{"formula": "TaAsSe", "sg": "P4/nmm", "xc": "r²SCAN", "unit cell volume (Z = 2) [Å³]": 111.9}
{"formula": "Ir4MgCd2Si", "sg": "Amm2, no. 38", "xc": "PBEsol", "unit cell volume (Z = 4) [Å³]": 476.3}
{"formula": "Ti3Ir2In3", "sg": "P-62m, no. 189", "xc": "MS2", "cell volume [Å³]": 139.2, "number of formula units Z": 1, "volume per atom [Å³]": 17.40}
{"formula": "Na3Co2MnO6", "sg": "C2/m, no. 12", "xc": "r²SCAN+U", "volume of the unit cell (24 atoms) [Å³]": 234.7}
{"formula": "Ge2Sb2Te5", "sg": "Cm", "xc": "PBE", "volume of the unit cell [Å³]": 574.9, "number of atoms in the cell": 18}
{"formula": "Ti2VMoSi4", "sg": "Pmm2, no. 25", "xc": "PET-OMAD-S (machine-learned potential)", "remark": "doubtful: it relaxed to a cell whose proportions differ from the given one's by over 8%", "unit cell volume (8 atoms) [Å³]": 111.8, "volume per atom [Å³]": 13.97}
{"formula": "Sc2VN3", "sg": "P-3m1, no. 164", "xc": "LDA", "unit cell volume (6 atoms) [Å³]": 58.79}
{"formula": "SrPb2SnTe4", "sg": "P4/mmm, no. 123", "xc": "r²SCAN", "unit cell volume (8 atoms) [Å³]": 280.6}